DFT results

Calculations on RuGe<sub>2</sub> (I4/mmm) with MACE-MPA-0 (machine-learned potential) (remark: doubtful: the cell is unstable against strain in DFT) yield a second-order elastic constant C<sub>11</sub> of 71.56 GPa, a second-order elastic constant C<sub>12</sub> of 124.2 GPa, a second-order elastic constant C<sub>13</sub> of 68.31 GPa, a second-order elastic constant C<sub>33</sub> of 145.9 GPa and a second-order elastic constant C<sub>44</sub> of 52.73 GPa.
With EAM (force field), we obtain for TiTaCu<sub>2</sub> (P-6m2) a second-order elastic constant C<sub>11</sub> of 99.29 GPa, a second-order elastic constant C<sub>12</sub> of 173.5 GPa, a second-order elastic constant C<sub>13</sub> of 55.21 GPa, a second-order elastic constant C<sub>33</sub> of 205.9 GPa and a second-order elastic constant C<sub>44</sub> of 31.86 GPa.
Calculations on PbZnSe2 (P3m1) with PET-OMat-S (machine-learned potential) yield a second-order elastic constant C<sub>11</sub> of 53.54 GPa, a second-order elastic constant C<sub>12</sub> of 22.80 GPa, a second-order elastic constant C<sub>13</sub> of 18.01 GPa, a second-order elastic constant C<sub>33</sub> of 41.44 GPa and a second-order elastic constant C<sub>44</sub> of -10.01 GPa.